Calculated properties

Task: estimate the MS-B86bl result for Sc3SiN (P4/mbm).
Answer: volume of the unit cell 166.9 Å³ and number of formula units Z 2

Task: estimate the MACE-MPA-0 (machine-learned potential) result for KBiRu$_2$O$_6$ (P4/mmm).
Answer: volume of the unit cell 126.3 Å³ and number of formula units Z 1